1. Ca₂Ta₂O₇ in C2/m, Oᵢ: r2SCAN with HSE06 band edges no. of unpaired electrons for defect charge +2 0.00, no. of unpaired electrons for defect charge +1 1, no. of unpaired electrons for defect charge 0 0.00, no. of unpaired electrons for defect charge -1 1, no. of unpaired electrons for defect charge -2 0.00
2. 1L-GeBi₂Te₄/1L-WSe₂: r2SCAN+rVV10 E_bind 15.60 meV/Å², vdW gap width 3.593 Å
3. MgHgO2 in R-3m: WC E_form -1.64 eV atom⁻¹
4. inverse perovskite Sr₃GeO in Pnma, conduction-band electrons: r2SCAN + spin-orbit coupling (remark: The undoped crystal's own electrons and holes change the coefficient by 10 μV/K or more up to 10¹⁸ per cm³ at 600 K and up to 10¹⁹ at 900 K, and the second set's often at heavier doping and lower temperature too. Those values hang on the gap, and on giving electrons and holes the same relaxation time. r2SCAN usually makes a gap too narrow. HSE06 gives these bands a gap of 0.70 eV) maximum PF/τ at 300 K 4.6 ×10¹⁰ W/(m K² s), maximum PF/τ at 600 K 13 ×10¹⁰ W/(m K² s), maximum PF/τ at 900 K 23 ×10¹⁰ W/(m K² s)
5. Sr₂LaYAg₂Se₆ in Cm: PBEsol lowest zone-center optical phonon frequency (negative if imaginary) 25.37 1/cm
6. Cs₄MgBi₂ in I4/mcm: r2SCAN modulus of elasticity in shear 5 GPa, Young's modulus E 13 GPa
7. Cs2RbPb2I7 in I4/mmm: r2SCAN+rVV10 Vzz(Cs) -2.69 ×10²¹ V/m², Cs-site field-gradient asymmetry parameter 0.00, modulus of the cesium nuclear quadrupole coupling e²Qq/h 0.223 MHz, max. NQR freq. (Cs) 0.048 MHz, Vzz(Rb) 0.53 ×10²¹ V/m², Rb-site field-gradient asymmetry parameter 0.00
8. film of BaMg₂P₂(0001) on hexagonal MoS₂(0001), coincidence cell 2: r2SCAN+rVV10 interfacial work of separation 0.474 J m-2, minimum atom–atom distance between film and substrate 2.65 Å, interface dipole potential step ΔV -0.522 eV